Computed values

Compound	Symmetry	System	Theory	Result
Na2SiO3	Cmc21, No. 36	conduction electrons	r2SCAN + SOC	S (300 K, doping 1e+18 cm⁻³) -398 μV/K; S (300 K, doping 1e+19 cm⁻³) -208 μV/K; S (300 K, doping 1e+20 cm⁻³) -66 μV/K
NaHF2	R-3m, No. 166	mobile holes (h⁺)	HSE06 + SOC	S (300 K, doping 1e+18 cm⁻³) 795 μV/K; S (300 K, doping 1e+19 cm⁻³) 597 μV/K; S (300 K, doping 1e+20 cm⁻³) 399 μV/K; S (300 K, doping 1e+21 cm⁻³) 207 μV/K